Simulation summary

AgGaTe2 [P1]
functional: GGA-PBEsol
remark: doubtful: differences from other cells or methods may come from unequal k-meshes, smearings or other settings
highest Gamma-point phonon wavenumber of the calculated cell: 235.2 1/cm

SrCaSe4 [Imma, orthorhombic]
functional: SevenNet-l3i5 (machine-learned potential)
highest Gamma-point phonon wavenumber of the calculated cell: 192.6 1/cm
energy per atom referenced to the C2/m atomic arrangement: -0.771 meV per atom

Be4Te3O [P-43m, cubic]
functional: r²SCAN
highest Gamma-point phonon wavenumber of the calculated cell: 566.4 1/cm
formation energy referenced to the F-43m phases of BeTe and BeO: 432.8 meV per atom

Sn2Ge6Se6TeS [Imm2, orthorhombic]
functional: PET-OMat-S (machine-learned potential)
highest Gamma-point phonon wavenumber of the calculated cell: 220.2 1/cm

AlGaSb2 [P-4m2, tetragonal]
functional: r²SCAN
highest Gamma-point phonon wavenumber of the calculated cell: 329.6 1/cm
formation energy referenced to the F-43m phases of GaSb and AlSb: 4.106 meV per atom

SnSi3Ge3C [Cm, monoclinic]
functional: r²SCAN
highest Gamma-point phonon wavenumber of the calculated cell: 625.5 1/cm
formation energy referenced to the Cm phases of SnSi6C and SnGe6C: 27.46 meV per atom

BaSrSc4S4Se4 [C222, orthorhombic]
functional: PET-OMAD-S (machine-learned potential)
highest Gamma-point phonon wavenumber of the calculated cell: 372.5 1/cm

Li8Po3Te [Pm-3m]
functional: HSE
highest Gamma-point phonon wavenumber of the calculated cell: 384.6 1/cm
formation energy referenced to the Fm-3m phases of Li2Po and Li2Te: 1.499 meV per atom

CaZnBiH [P3m1, trigonal]
functional: GGA-PBEsol
highest Gamma-point phonon wavenumber of the calculated cell: 1349 1/cm

Mg2NiO3 [Immm, orthorhombic], uniaxially strained by -1.5% along [100], zero transverse strain
functional: rigid-ion Morse (force field)
highest Gamma-point phonon wavenumber of the calculated cell: 716.6 1/cm
E_strain: 2.185 meV per atom
uniaxial stress (tension positive): -5.050 GPa

Cs2Rb2Li2BiSb [Pm, monoclinic]
functional: r²SCAN
highest Gamma-point phonon wavenumber of the calculated cell: 430.1 1/cm
formation energy referenced to the P21/m phases of CsRbLiSb and CsRbLiBi: 0.204 meV per atom

SrCaGe2 [Amm2, orthorhombic]
functional: MACE-MPA-0 (machine-learned potential)
highest Gamma-point phonon wavenumber of the calculated cell: 193.6 1/cm
formation energy referenced to the Cmcm phases of SrGe and CaGe: 11.78 meV per atom

Sn2Pb2SSeTe2 [R3m, rhombohedral], 2/2 SL
functional: PET-MAD-S 1.6 (machine-learned potential)
highest Gamma-point phonon wavenumber of the calculated cell: 193.3 1/cm